Simulation summary

Crystal & Space group & Case & Theory & Result \\
\hline
AsCrSe & P213, no. 198 & absolute temperature 600 K & r²SCAN & 3rd-order/2nd-order force ratio in percent for thermal displacements with classical statistics 22; four-phonon scattering as a percentage of all scattering of heat-carrying phonons 7; off-diagonal contribution to lattice thermal conductivity in percent 2 \\
Hf3O8Sr2 & C2/m, no. 12 & absolute temperature 600 K & r²SCAN & 3rd-order/2nd-order force ratio in percent for thermal displacements with classical statistics 21; four-phonon scattering as a percentage of all scattering of heat-carrying phonons 7; off-diagonal contribution to lattice thermal conductivity in percent 12 \\
CrCsO7V2 & P2/c, no. 13 & absolute temperature 300 K & r2SCAN+U & 3rd-order/2nd-order force ratio in percent for thermal displacements with classical statistics 14; four-phonon scattering as a percentage of all scattering of heat-carrying phonons 7; off-diagonal contribution to lattice thermal conductivity in percent 8 \\
As2Ba2Mg & Cmc21, no. 36 & absolute temperature 300 K & r2SCAN+rVV10 & 3rd-order/2nd-order force ratio in percent for thermal displacements with classical statistics 18; four-phonon scattering as a percentage of all scattering of heat-carrying phonons 5; off-diagonal contribution to lattice thermal conductivity in percent 4 \\
HgMgTe2 & R3m, no. 160 & absolute temperature 300 K & r2SCAN+rVV10 & 3rd-order/2nd-order force ratio in percent for thermal displacements with classical statistics 27; four-phonon scattering as a percentage of all scattering of heat-carrying phonons 35; off-diagonal contribution to lattice thermal conductivity in percent 5 \\
Mg14MnO16Zn & Pmmm, no. 47 & absolute temperature 600 K & r2SCAN+U & 3rd-order/2nd-order force ratio in percent for thermal displacements with classical statistics 19; four-phonon scattering as a percentage of all scattering of heat-carrying phonons 10 \\
HfMnO6Sr2 & I4/m, no. 87 & absolute temperature 600 K & r2SCAN+U & 3rd-order/2nd-order force ratio in percent for thermal displacements with classical statistics 17; four-phonon scattering as a percentage of all scattering of heat-carrying phonons 24; off-diagonal contribution to lattice thermal conductivity in percent 29 \\
MnNb4O12 & P1, no. 1 & absolute temperature 600 K & r2SCAN+U & 3rd-order/2nd-order force ratio in percent for thermal displacements with classical statistics 20; four-phonon scattering as a percentage of all scattering of heat-carrying phonons 12; off-diagonal contribution to lattice thermal conductivity in percent 28 \\
BCl6Sc4 & Pbam, no. 55 & absolute temperature 300 K & r²SCAN & 3rd-order/2nd-order force ratio in percent for thermal displacements with classical statistics 18; four-phonon scattering as a percentage of all scattering of heat-carrying phonons 6; off-diagonal contribution to lattice thermal conductivity in percent 3 \\
terbium scandate (TbScO3) & Pnma, no. 62 & absolute temperature 600 K & r²SCAN & 3rd-order/2nd-order force ratio in percent for thermal displacements with classical statistics 20; four-phonon scattering as a percentage of all scattering of heat-carrying phonons 26; off-diagonal contribution to lattice thermal conductivity in percent 33 \\
La3S6Y & R-3, no. 148 & absolute temperature 600 K & r2SCAN+rVV10 & 3rd-order/2nd-order force ratio in percent for thermal displacements with classical statistics 26; four-phonon scattering as a percentage of all scattering of heat-carrying phonons 9; off-diagonal contribution to lattice thermal conductivity in percent 15 \\
Na2O4Pd3 & Immm, no. 71 & absolute temperature 300 K & r²SCAN & 3rd-order/2nd-order force ratio in percent for thermal displacements with classical statistics 16; four-phonon scattering as a percentage of all scattering of heat-carrying phonons 8; off-diagonal contribution to lattice thermal conductivity in percent 1 \\
GaPt2SbZr2 & I-42d, no. 122 & absolute temperature 600 K & r²SCAN & 3rd-order/2nd-order force ratio in percent for thermal displacements with classical statistics 19; four-phonon scattering as a percentage of all scattering of heat-carrying phonons 8; off-diagonal contribution to lattice thermal conductivity in percent 6 \\
ZnNiGaO4 & C2/c & at 300 K & r2SCAN+U & 3rd-order/2nd-order force ratio in percent for thermal displacements with classical statistics 15; four-phonon scattering as a percentage of all scattering of heat-carrying phonons 3; off-diagonal contribution to lattice thermal conductivity in percent 2 \\
IrSbTe & P213, no. 198 & absolute temperature 300 K & r²SCAN & 3rd-order/2nd-order force ratio in percent for thermal displacements with classical statistics 12; four-phonon scattering as a percentage of all scattering of heat-carrying phonons 4; off-diagonal contribution to lattice thermal conductivity in percent 0.00 \\
Na2O12P4Sr & P4/nbm, no. 125 & absolute temperature 300 K & r²SCAN & 3rd-order/2nd-order force ratio in percent for thermal displacements with classical statistics 13; off-diagonal contribution to lattice thermal conductivity in percent 18 \\